Simulation summary

At the r2SCAN level, Tc3P (space group I-4) shows a net magnetization of 0.00 Bohr magnetons per atom.